When B1 ZrN is calculated with r2SCAN+rVV10, the cell volume (Z = 4) is 95.89 Å³.
When Ga4GeS4 (Pa-3) is calculated with r2SCAN+rVV10, the cell volume V (72 atoms) is 1498 Å³.
When CaLiF3 (Pm-3m) is calculated with DFT (PBEsol), the cell volume is 50.45 Å³, the number of atoms in the cell is 5 and the volume per atom is 10.09 Å³.
We ran r2SCAN+rVV10 on RbGaSn2O6 (C2/m) and found that its unit cell volume (Z = 4) is 564.4 Å³.